According to r²SCAN+rVV10 with HSE06 band edges, fluorine incorporated on the oxygen sublattice in BaSn2O2(OH)2 (No. 11) (4f position, fractional coordinates 0.15, 0.5, 0.72, host decomposition products as atomic reservoirs) has a formation energy (EF = Eg/2) of 0.86 eV.
According to r2SCAN meta-GGA, LaRh5SbP2 (No. 123) has a G of 25.9 GPa, an E-modulus of 73.7 GPa, a negative ratio of transverse to axial strain of 0.42, a density of 8.42 g/cm^3, a bulk modulus B of 158 GPa and an AU of 22.
According to r2SCAN meta-GGA, Ba3La2Sb4 (No. 20) has a total magnetic moment per atom of 0.00 μB/atom.
At the r2SCAN meta-GGA level, VMn2Ru (F-43m) shows a site-resolved magnetic moment (V) of 1.43 Bohr magnetons and a site-resolved magnetic moment (Ru) of -0.04 Bohr magnetons.